Simulation summary

At the DFT-r2SCAN level, Pt5P2 [C2/c] shows a cell volume V of 432.9 Å³ and a number of formula units Z of 4.